With DFT-r2SCAN, we obtain for rhombohedral AgCrSe2 (silver chromium diselenide) [No. 160] a theoretical smallest direct band-gap energy Eg,dir of 0.83 eV.
With Tersoff (force field), we obtain for 3C-carborundum [No. 216] (-1% uniaxial strain along [001]) a strain energy Es of 0.985 meV/atom and a stress along the uniaxial loading direction (positive for tension) of -3.031 GPa.
Calculations on rhombohedral Gd4Fe9Co5 [No. 166] with DFT-PBE yield an average volume per atom of 15 Å^3/atom.
Calculations on Rb2HgO2 [I4/mmm] with DFT-HSE06 yield a net spin moment of 0.0 Bohr magnetons per atom.
With r2SCAN+rVV10, we obtain for tetragonal Ca2BeMoN4 [No. 82] a theoretical energy band gap of 2.6 eV.
With DFT-PBEsol, we obtain for Na4H3Cl [Pm-3m] a volumetric mass density of 1.575 g/cm^3, an average distance from each atom to its closest neighbor of 2.581 Å, a lattice constant a of 5.161 Å, a Cl–neighbour distance averaged over the 6 closest atoms of 2.581 Å and a H–neighbour distance averaged over the 6 closest atoms of 2.581 Å.
With DFT-PBEsol, we obtain for orthorhombic ordered Ba0.5Sr0.5HfO3 [No. 38] an average volume per atom of 14 Å^3/atom.
With r2SCAN+D4, we obtain for orthorhombic HgTe (mercury(II) telluride) [No. 62] an enthalpy of formation of -0.1 eV/atom. As measured, HgTe (F-43m) has a formation enthalpy of -7.6 kcal/mol (298 K).
With r2SCAN, we obtain for WS2 with 12% WSe2, doped with 10^20.6 cm⁻³ Nb, grown at 1000 °C with anion share 0.75 a base-10 logarithm of the hole concentration per cm³ of 20.60, an acceptor ionization energy of 0.106 eV and a supersaturation expressed as a chemical potential difference of -0.153 eV.
Calculations on orthorhombic LiCaSb [No. 62] with DFT-HSE06 yield a theoretical smallest direct band-gap energy Eg,dir of 1.23 eV.
With LDA+U, we obtain for tetragonal TlNaNiF4 [No. 107] a largest local magnetic moment (spin contribution) of 1.765 μ_B.
With PBEsol, with the gap widened to HSE06's, we obtain for rhombohedral CaCdGe2O6 [No. 146] (carriers: electrons) an electronic part of the relative permittivity after widening the bandgap to that of HSE06 of 3.8 and a static permittivity εs (HSE06-corrected band gap) of 13.0.
Calculations on orthorhombic Rb2Au3 [No. 71] with DFT-r2SCAN yield an enthalpy of formation of -0.3 eV/atom.
Calculations on rhombohedral RbMoO2 [No. 166] with r2SCAN+U yield a largest atomic magnetic moment of 1.80 μ_B, a μ_0M_s of 0.00 T and a min(E_non-FM) − EFM of -39 meV per magnetic atom.
Calculations on YRh3Se [Pm-3m] (no spin) with DFT-r2SCAN yield an average volume per atom of 19 Å^3/atom.
Calculations on tetragonal LuMnCoSi2 [No. 119] (double counting: fixed, kelvin: 600) with PBEsol+DMFT at 600 K with a fixed double counting, paramagnetic yield a paramagnetic DMFT band gap of 0.0 eV, a DMFT persistent local moment of 2.3 μ_B and an instantaneous on-site magnetic moment m_inst (DMFT) of 2.75 μ_B.
With DFT-r2SCAN, we obtain for cubic RaBa3 [No. 221] a theoretical energy band gap of 0.0 eV.
With HSE06@PBE, we obtain for a 2D form of Bi3SbS6 (remark: doubtful) a VBM depth below vacuum of 6.5 eV.
With PET-OMAD-S (machine-learned potential), we obtain for trigonal Al3N2P [No. 156] (remark: without LO-TO splitting) a top zone-centre optical mode of 716 cm-1.
Calculations on trigonal SrGaSiH [No. 156] with PW91 yield a harmonic mean of the directional hole effective masses of 0.403 m₀.
Calculations on ZrO2 [P42/nmc] (+1% uniaxial strain along [110]) with DFT-PBEsol yield a min. optical phonon freq. at Γ (imag. as negative) of 106.3 cm-1, an isotropic average of the lattice thermal conductivity tensor at room temperature of 5.052 W/(m·K), a lattice thermal conductivity perpendicular to the c axis at room temperature of 5.605 W/(m·K), a lattice thermal conductivity in the c direction at room temperature of 3.946 W/(m·K) and a Tr(κL)/3 at room temperature with zero isotopic mass variance of 5.068 W/(m·K). In the lab, unstrained ZrO2 (P42/nmc) shows a thermal conductivity of 2.3 W/(m K) (TZP ceramic). In the lab, unstrained ZrO2 (tetragonal, P42/nmc) shows a thermal conductivity of 2.5 W/(m K) (ceramic, 293 K, Y2O3-stabilised (Y-TZP)).
With r2SCAN+rVV10, we obtain for tetragonal LiBaBiTe [No. 139] a volumetric mass density of 6.30 g/cm^3, a decomposition energy ΔEd (compound minus competing phases) of -11 meV/atom, a cohesive energy of 3.52 eV/atom and an electronic DOS g(EF) of 0.13 per eV per atom.
Calculations on the (11-20) trigonal AgSbSeTe surface [No. 156] (8.5 Å film) with HSE06@PBE yield a conduction band minimum below the vacuum level of 4.0 eV.
With r2SCAN+rVV10, we obtain for CuGaTeI [P3m1] a theoretical energy band gap of 1.1 eV.